According to DFT-r2SCAN, Ta3NbW2 (P4/mmm, #123) has a density of states at the Fermi level of 0.95 per eV per atom.